When Ag2MgGeS4 (Pmn2_1) is calculated with r²SCAN, the isochoric heat capacity (50 K) is 62.4 J/(mol K), the isochoric heat capacity (100 K) is 111.2 J/(mol K), the isochoric heat capacity (200 K) is 162.4 J/(mol K), the isochoric heat capacity (298 K) is 180.8 J/(mol K), the isochoric heat capacity (600 K) is 194.4 J/(mol K) and the isochoric heat capacity (1000 K) is 197.6 J/(mol K).